Computed values

formula; symmetry; method; result
K2Cr2SnS6; C2/m; r2SCAN; "cell volume (22 atoms) 506.0 Å³; volume per atom 23.00 Å³"
Mg3Al2Si3O12; Ia-3d; HSE06+D3; cell volume (160 atoms) 1464 Å³